Computed values

- U2AsN2 (P-3m1), (11-20)-oriented surface, 3.8 Å thick film: optB86b-vdW+SOC work function Φ 3.34 eV
- Rb2OsCl4Br2 (I4/mmm), (101)-oriented surface, 11.6 Å thick film: PBEsol work function Φ 5.01 eV
- Cu2HfP2 (P-3m1), (0001)-oriented surface, 12.1 Å thick film: PBEsol (remark: doubtful) work function Φ 4.54 eV
- Li5MgPb3 (P6_3/mcm), (11-22)-oriented surface: r2SCAN work function Φ 3.57 eV
- BaN2 (C2/c), (110) surface, ending in Ba over N: r2SCAN work function Φ 2.33 eV
- TiRh (P4/mmm), (100)-oriented surface, Ti termination above Rh: r2SCAN work function Φ 3.75 eV
- Sn2Te3 (Pnma), (102)-oriented surface, Sn termination above Te: r²SCAN+rVV10 work function Φ 4.92 eV
- Pd8InAl2 (C2/m), (100)-oriented surface, 12.9 Å thick film: HSE12 work function Φ 4.36 eV
- Th2Tl (I4/mcm), (110)-oriented surface, Th termination above 2 Tl: r2SCAN work function Φ 3.13 eV
- BaPdGe3 (I4mm), (101)-oriented surface, Ge termination above Pd: r2SCAN work function Φ 4.69 eV
- MgPdIn (F-43m), (210)-oriented surface: PBEsol work function Φ 4.12 eV
- TiPdSi (Pnma), (210)-oriented surface: r2SCAN work function Φ 4.57 eV
- MoMnAs2 (Pmn2_1), (001)-oriented surface, a half-occupied layer of As termination above As and Mn: r2SCAN work function Φ 4.79 eV
- Nb4CoAs (P4/mcc), (101) surface, 7.8 Å film: r2SCAN work function Φ 4.08 eV
- Ni4H3 (I4/mmm), (112) surface: r2SCAN work function Φ 5.20 eV
- Ti3V2C5 (C2/m), (010)-oriented surface, 8.4 Å thick film: PBEsol work function Φ 4.25 eV
- PdAsSe (P213), (210) surface, ending in As over As and 2 Pd: r2SCAN work function Φ 5.03 eV
- ordered Mg0.5Zn1.5Hf (P4/mmm), (101)-oriented surface, HfZn termination above HfZn: r2SCAN work function Φ 4.10 eV
- Ti4Ni2As3 (Amm2), (140) surface, no spin: r2SCAN work function Φ 3.79 eV
- thulium disulfide (P4/nmm), (001)-oriented surface: r²SCAN+rVV10 work function Φ 5.53 eV
- EuIr2Si2 (I4/mmm), (105)-oriented surface: r2SCAN work function Φ 3.32 eV
- FePt2SbO8 (P2), (100)-oriented surface: r²SCAN+U work function Φ 6.82 eV
- CaLaMgZn (P4mm), (101) surface, ending in Mg over La: r2SCAN work function Φ 3.21 eV
- LaRuSi2 (Cmcm), (150)-oriented surface: r2SCAN work function Φ 3.74 eV